Within r2SCAN+rVV10, ScTeS (Cmcm, no. 63) is found to have an electrons per atom (filled shells, Sc 3d) of 1.7, an electrons per atom (filled shells, Te 5s) of 1.8, a band centre from the Fermi level (filled shells, Te 5s) of -11.71 eV, an electrons per atom (filled shells, Te 5p) of 4.3, a band centre from the Fermi level (filled shells, Te 5p) of -3.28 eV and an electrons per atom (filled shells, S 3p) of 4.8.
Within DFT-r2SCAN, the neutral point defect V_Fe in inverse Heusler Fe2CoGa is found to have a change of the net moment by a vacancy of -1.37 μB.
TiSnPtS6 (R3, no. 146) ((0001) biaxial strain, ε∥ = +2.4%, ε⊥ = 0) was studied in r2SCAN+D3(BJ) (remark: doubtful: the cells may differ in a second way, such as a distortion that only some of them made, so their differences needn't come from the stated change), where its energy relative to the unstrained cell equals 12.22 meV/atom.
LaAgOSe (P4/nmm) was studied in DFT-r2SCAN, where its shear modulus equals 36.2 GPa, its Young's modulus equals 93.4 GPa, its Poisson ratio equals 0.29, its density equals 7.07 g/cm³, its hydrostatic bulk modulus equals 71.6 GPa and its universal anisotropy index equals 0.37.
Within DFT-r2SCAN, La2Pd6P3 (P-62m, no. 189) is found to have a unscreened plasma energy of free electrons of 2.85 eV, a least unscreened plasma energy over polarisations of 2.67 eV, a lowest plasmon of 7.21 eV, a sunlight absorbed by an opaque piece of 46 %, a daylight through a 10 nm film of 24 % and a width of hyperbolic range of 0.00 eV.
Within DFT-HSE06, Sn on In's site in Cu2InAlS4 (I-4) is found to have a transition level above valence band (+1/0) of 1.35 eV, a transition level below conduction band (+1/0) of 0.71 eV, a transition level above valence band (0/-1) of 1.63 eV and a transition level below conduction band (0/-1) of 0.44 eV.
Within DFT-r2SCAN, ScAu2Zn (Fm-3m, no. 225) (remark: metallic, and in good metals electrons carry most of the heat) is found to have a bulk over shear modulus of 5.43, a longitudinal sound speed of 3.55 km/s, a transverse sound speed of 1.37 km/s, a mean sound speed of 1.55 km/s, a Debye temperature of 178 K and a minimum lattice thermal conductivity of 0.52 W/(m K).
ordered VS1.5Se0.5 (P3m1, no. 156) was studied in rev-vdW-DF2, where its calculated band gap equals 0.00 eV.
RbLi3U4S12 (Im-3) was studied in DFT-r2SCAN, where its nearest neighbours (Li–S) equals 2.61 Å, its nearest neighbours (U–S) equals 2.62 Å and its nearest neighbours (Rb–S) equals 3.53 Å.
magnesium metasilicate (MgSiO3) (C2/m, no. 12) was studied in DFT-r2SCAN, where its lowest optical phonon at the zone centre (negative if imaginary) equals 157.3 cm⁻¹, its mean lattice thermal conductivity at 300 K equals 30.41 W/(m K) and its mean lattice thermal conductivity at 300 K with a single isotope of each element equals 31.12 W/(m K). When MgSiO3 (enstatite, Pbca) is measured, the thermal conductivity is 4.34 W/(m K) (293 K).
Within DFT-r2SCAN, Ti4BiN (Cmcm) is found to have a quadrupole coupling size (N) of 0.806 MHz and a highest NQR line (N) of 0.615 MHz.
Li2GdSiO3N (Cm, no. 8) was studied in an estimate of Ce³⁺'s light (r2SCAN+U ΔSCF and a learned potential's force constants), where its estimated Stokes shift of Ce³⁺ equals 0.21 eV and its estimated width of each of Ce³⁺'s two emission bands at 300 K equals 193 meV.
ordered In0.75Al0.25P0.75As0.25 (Cm, no. 8) (fixed In3AlP3Sb cell) was studied in DFT-HSE06, where its calculated smallest direct gap equals 1.191 eV.
RbInO (C2/m, no. 12) was studied in r2SCAN+rVV10, where its energy above hull equals 19 meV/atom, its cohesive energy equals 3.38 eV/atom and its density equals 4.91 g/cm³.
Within DFT-r2SCAN, AgAsO3 (R-3, no. 148) is found to have an energy of formation of -1.03 eV per atom.
K4NaCu3F12 (Im-3m, no. 229) was studied in DFT-r2SCAN, where its field gradient Vzz (K) equals -0.24 ×10²¹ V/m², its field gradient's asymmetry (K) equals 0.93, its quadrupole coupling size (K) equals 0.344 MHz, its highest NQR line (K) equals 0.195 MHz, its field gradient Vzz (Na) equals -0.55 ×10²¹ V/m² and its field gradient's asymmetry (Na) equals 0.00.
Within r2SCAN+rVV10, cubic PbTe (100) on hexagonal MoTe2 (0001), coincidence cell 2 is found to have a work of separation of 0.342 J/m², a shortest distance across of 3.71 Å and an interface dipole of 0.0160 eV.
Within BLYP, TlAu2PO4 (I-42m, no. 121) is found to have a mean electron mass of 0.52 electron masses.
The point defect In_Cd (site 1 of 3) in Mg2Cd3ZnS6 (P3m1, no. 156) (1/12 substitution) was studied in DFT-PBEsol, where its substitution energy equals 1.05 eV.
Within r2SCAN + SOC, C2H12FeN10O6 (P-1, no. 2) is found to have a magnetic anisotropy constant of 0.19 MJ/m³, a magnetic anisotropy energy of 0.33 meV per magnetic atom and a spin magnetisation of 0.17 T.
Within DFT-r2SCAN, LaAlS3 (R-3c, no. 167) (+3% [1-100] uniaxial strain, lateral dimensions fixed) is found to have a calculated smallest direct gap of 1.726 eV.
Rb5V2S6 (C2/c, no. 15) was studied in r2SCAN+rVV10, where its largest spin moment within a sphere equals 1.18 μB, its mean spin splitting in the top 1 eV of filled states equals 0.007 eV, its mean spin splitting in the bottom 1 eV of empty states equals 0.012 eV and its best other order less best altermagnet equals -0.2 meV per magnetic atom.
ordered Hg0.5Zn0.5O (Pna21, no. 33) was studied in DFT-r2SCAN, where its electrons per atom (filled shells, Hg 5d) equals 9.7, its band centre from the valence band top (filled shells, Hg 5d) equals -5.66 eV, its electrons per atom (filled shells, Zn 3d) equals 9.9, its band centre from the valence band top (filled shells, Zn 3d) equals -4.25 eV, its electrons per atom (filled shells, O 2p) equals 5.3 and its band centre from the valence band top (filled shells, O 2p) equals -2.42 eV.
VRuRh2 (P4/mmm, no. 123) was studied in DFT-r2SCAN, where its width of hyperbolic range equals 0.00 eV and its mean interband ε2 from 800 to 2500 nm equals 63.
Within DFT-r2SCAN, Rh2Zn5Ga (Pbam, no. 55) is found to have a width of hyperbolic range of 0.00 eV and a mean interband ε2 from 800 to 2500 nm of 37.
Within DFT-r2SCAN, SrNb4O11 (P6322) is found to have a static permittivity of 173.0.
Within DFT-r2SCAN, Y2AgBiO6 (R3) is found to have a calculated least direct gap with spin-orbit coupling of 1.10 eV.
Within DFT-r2SCAN, Sr2ScGeS5 (Cmc21, no. 36) is found to have a quadrupole coupling size (Ge) of 39.2 MHz and a highest NQR line (Ge) of 6.19 MHz.
C20H22N8Pd (P-1, no. 2) was studied in DFT-HSE06, where its calculated least direct gap equals 3.20 eV and its calculated band gap with spin-orbit coupling equals 3.13 eV.
The neutral point defect V_C in TiTaC2 (P4/mmm, no. 123) (C-rich growth conditions, 1c site at fractional coordinates (0.5, 0.5, 0)) was studied in DFT-r2SCAN, where its defect formation energy equals 0.66 eV.
Within r2SCAN+rVV10, silicon ditelluride (SiTe2) (Ibam, no. 72) is found to have a mean phonon frequency (Si) of 321 cm-1 and a mean phonon frequency (Te) of 93 cm-1.
ScMg2Au (Cmcm, no. 63) was studied in DFT-r2SCAN, where its bulk modulus equals 68 GPa.